DFT results

monoclinic N₃Na | r2SCAN | static permittivity: 4.6 [experimental value: N3Na (R-3m): static permittivity 6.4]
NaCaLuF6 (space group P3) | PBEsol | static permittivity: 9.2
MgB2C2 (space group Pnnm), +5.4% shear strain between [010] and [001] | PBEsol | static permittivity: 13.3
Br₃ClKOV (space group P1, triclinic), (001)-plane biaxial strain: +1.5%, cell clamped out of plane | r2SCAN (remark: doubtful) | static permittivity: 6.9